| Crystal | Symmetry | Case | Theory | Average surface energy [J m⁻²] | Average of the principal surface stresses (mean of both faces, tension positive) [N/m] |
|---|---|---|---|---|---|
| Cr4InMnS8 | No. 216 | (111) surface plane, Mn-terminated, with 3 S beneath and, on the other side, Cr-terminated, with In beneath | r²SCAN | 0.81 | 0.9 |
| W7Mo | Im-3m | (110) surface, ending in W3Mo over 4 W and, on the other side, ending in 4 W over W3Mo | r²SCAN | 3.47 | 4.2 |
| Cr3NiAg2Se8 | No. 166 | (01-12) surface plane, terminated by 2 Se, with 2 Cr beneath and, on the other side, Ag-terminated, with 2 Se beneath | r²SCAN | 0.56 | 1.2 |
| SnHgCuAgS4 | No. 82 | (101) surface plane, S-terminated, with Cu beneath and, on the other side, Hg-terminated, with S beneath | r²SCAN | 0.47 | 0.2 |
| FeWP8 | No. 163 | (0001) surface plane, Fe-terminated, with P beneath and, on the other side, P-terminated, with 3 P beneath | r²SCAN | 1.43 | 1.2 |
| 2H-calcium digermanide | - | (10-11) surface plane, Ca-terminated, with Ge beneath and, on the other side, Ge-terminated, with Ge and Ge beneath | r²SCAN | 0.85 | 0.9 |
| Nb6Mg3O11 | No. 164 | (0001) surface plane, Mg-terminated, with Mg and 3 O beneath and, on the other side, Mg-terminated, with 3 O beneath | r²SCAN | 1.65 | -1.3 |
| Mg8Ca3Sr | No. 160 | (10-11) surface plane, Ca-terminated, with 3 Mg, Ca, Mg and Ca beneath and, on the other side, Mg-terminated, with Sr beneath | r²SCAN | 0.70 | 0.3 |
| Mn3InC | Pm-3m | (100) surface, ending in MnIn over Mn2C and, on the other side, ending in Mn2C over MnIn | r²SCAN | 1.39 | 1.5 |
| Al2InPd3Y3 | No. 38 | (131) surface plane, Al-terminated, with Pd beneath and, on the other side, terminated by 2 Pd, with 2 Y beneath | r²SCAN | 1.22 | 1.2 |
| Zn5NbTi6 | No. 65 | (021) surface plane, terminated by half a layer of Ti, with Zn, Ti and Zn beneath | r²SCAN | 2.00 | 0.7 |
| UAl2 (uranium dialuminide) | No. 227 | (110) surface plane, Al-terminated, with UAl beneath and, on the other side, UAl-terminated, with Al beneath | r²SCAN | 1.55 | 1.1 |